DFT results

Crystal, Space group, Case, Theory, Result
ZrAuCu, I4mm, -, r²SCAN, lowest zone-center optical phonon frequency (negative if imaginary) 117.3 cm^-1
Ru3RhSn8, P422, -, GGA-PBEsol, lowest zone-center optical phonon frequency (negative if imaginary) 41.53 cm^-1
trigonal As2SSc3, "P-3m1, No. 164", +3.6% biaxial strain in the (0001) plane, PET-OMAD-S (machine-learned potential), lowest zone-center optical phonon frequency (negative if imaginary) 113.5 cm^-1
Cs2Ca2AsSb, P4mm, -, PET-OMAD-S (machine-learned potential), "lowest zone-center optical phonon frequency (negative if imaginary) 40.55 cm^-1; κl,avg (300 K) 0.936 W/(m·K); lattice thermal conductivity κ⊥ (normal to c) at 300 K 1.179 W/(m·K); lattice thermal conductivity parallel to c (300 K) 0.450 W/(m·K); direction-averaged lattice contribution to the thermal conductivity at 300 K with every element isotopically pure 0.948 W/(m·K)"
tetragonal Al4AsPSb2, "I-4, No. 82", -, GGA-PBEsol, lowest zone-center optical phonon frequency (negative if imaginary) 76.11 cm^-1
tetragonal AuCdNi2, "P4/mmm, No. 123", "+1% uniaxial strain along [100], other dimensions held", PET-MAD-S 1.6 (machine-learned potential), lowest zone-center optical phonon frequency (negative if imaginary) 86.97 cm^-1
rhombohedral AuCsF6, "R-3, No. 148", -, r2SCAN+D3(BJ)-ATM, lowest zone-center optical phonon frequency (negative if imaginary) 68.91 cm^-1; direction-averaged optical dielectric constant 2.476; direction-averaged n(0) 1.573; double refraction (ne − no) 0.013
tetragonal Au2GeMgO4, "I-4, No. 82", on the lattice of MgAg2GeO4, r²SCAN, lowest zone-center optical phonon frequency (negative if imaginary) -131.7 cm^-1
hexagonal CuLu3Se7Si, "P6_3, No. 173", -, PET-MAD-S 1.6+D3(BJ) (machine-learned potential), lowest zone-center optical phonon frequency (negative if imaginary) 28.34 cm^-1
tetragonal AuGeInO4, "I-4, No. 82", -, GGA-PBEsol, lowest zone-center optical phonon frequency (negative if imaginary) -54.75 cm^-1
monoclinic GaInV10, "C2/m, No. 12", +2% biaxial strain in the (100) plane, PET-OMAD-S (machine-learned potential), lowest zone-center optical phonon frequency (negative if imaginary) 61.88 cm^-1
tetragonal AuGa5Te8, "P-42m, No. 111", -, r²SCAN, "lowest zone-center optical phonon frequency (negative if imaginary) 29.02 cm^-1; κl,avg (300 K) 1.472 W/(m·K); lattice thermal conductivity κ⊥ (normal to c) at 300 K 1.795 W/(m·K)"
trigonal AgAsSe, "P-3m1, No. 164", -, GGA-PBEsol, lowest zone-center optical phonon frequency (negative if imaginary) 33.43 cm^-1
tetragonal CoFeTa4, "I422, No. 97", +3% shear strain between [110] and [001], r²SCAN, lowest zone-center optical phonon frequency (negative if imaginary) 86.58 cm^-1
MgY2S3, P-3m1, -, GGA-PBEsol, lowest zone-center optical phonon frequency (negative if imaginary) 124.2 cm^-1; ρph(300 K) in the ab plane 27.74 μΩ cm; c-axis electron-phonon resistivity at 300 K 258.9 μΩ cm; λ 0.454; mean free path of electrons at 300 K 7.439 nm
hexagonal NZr, "P-62m, No. 189", -1.2% biaxial strain in the (0001) plane, r²SCAN, lowest zone-center optical phonon frequency (negative if imaginary) 139.1 cm^-1
Cu4SnPbSe6, Cm, -, GGA-PBEsol, lowest zone-center optical phonon frequency (negative if imaginary) 37.70 cm^-1
Ru2NiAl3, P4/mmm, -, LDA, lowest zone-center optical phonon frequency (negative if imaginary) 129.1 cm^-1
orthorhombic Ag3Sb, "Pmmn, No. 59", -, vdW-DF-cx, lowest zone-center optical phonon frequency (negative if imaginary) 48.86 cm^-1
BaScSe2, R-3m, -, HISS, lowest zone-center optical phonon frequency (negative if imaginary) 106.9 cm^-1
hexagonal NTa2, "P6_3/mmc, No. 194", -, GGA-PBEsol, lowest zone-center optical phonon frequency (negative if imaginary) 38.26 cm^-1
monoclinic S2Sn, "P2_1, No. 4", -, r²SCAN, lowest zone-center optical phonon frequency (negative if imaginary) 31.26 cm^-1
orthorhombic BiCoSe, "Pmn2_1, No. 31", -, LDA, lowest zone-center optical phonon frequency (negative if imaginary) 88.16 cm^-1
monoclinic AuF6NO2, "P2/m, No. 10", at 1 GPa, HSE06+D3(BJ), lowest zone-center optical phonon frequency (negative if imaginary) 43.80 cm^-1
monoclinic Al2Cs2P2S, "C2/m, No. 12", -, r²SCAN, lowest zone-center optical phonon frequency (negative if imaginary) 51.18 cm^-1
OF2, I41/amd, -, r2SCAN+D3(BJ), lowest zone-center optical phonon frequency (negative if imaginary) 11.16 cm^-1
tetragonal Au8Sn, "I4/mmm, No. 139", -, GGA-PBEsol, lowest zone-center optical phonon frequency (negative if imaginary) 46.68 cm^-1
Sn3HfO8, Cmmm, -, GGA-PBEsol, "lowest zone-center optical phonon frequency (negative if imaginary) 93.78 cm^-1; κl,avg (300 K) 24.43 W/(m·K); direction-averaged lattice contribution to the thermal conductivity at 300 K with every element isotopically pure 25.08 W/(m·K)"
tetragonal Cu2PtTi, "P4/mmm, No. 123", on the lattice of HfPtCu2, HSE, lowest zone-center optical phonon frequency (negative if imaginary) 94.64 cm^-1
MgHfN2, I41/amd, -, MACE-MPA-0 (machine-learned potential), lowest zone-center optical phonon frequency (negative if imaginary) 94.81 cm^-1
HgCd3S2Te2, P3m1, -, Stillinger-Weber (force field), lowest zone-center optical phonon frequency (negative if imaginary) 36.48 cm^-1
tetragonal AgTi2, "I4/mmm, No. 139", -1% uniaxial strain along [100], MACE-MPA-0 (machine-learned potential), lowest zone-center optical phonon frequency (negative if imaginary) 111.9 cm^-1